| crystal | space group | functional | ρ [g/cm^3] |
|---|---|---|---|
| EuPd2As2 | I4/mmm | r2SCAN | 8.85 |